{"formula": "zinc monosulfide", "sg": "P6_3mc", "case": "uniaxially strained by +0.75% along [1-100]", "xc": "Stillinger-Weber (force field)", "strain energy [meV per atom]": 0.207, "uniaxial stress (tension positive) [GPa]": 0.446}
{"formula": "spinel Cr2ZnSe4", "xc": "PBE", "ΔHf [eV per atom]": -0.59}
{"formula": "ScY4LaO9", "sg": "Cm", "xc": "SCAN", "remark": "doubtful", "mh* (harmonic average over directions) [m_0]": 3.990}
{"formula": "MoDyO4Cl", "sg": "C2/m", "xc": "r²SCAN", "highest phonon frequency ω_max [cm^-1]": 1003, "highest zone-centre LO frequency [cm^-1]": 1003, "arithmetic mean of the phonon frequencies [cm^-1]": 332, "equivalent Debye temperature for the first phonon frequency moment [K]": 638, "maximum phonon gap width Δω_max [cm^-1]": 340, "ZPVE [meV per atom]": 61.8}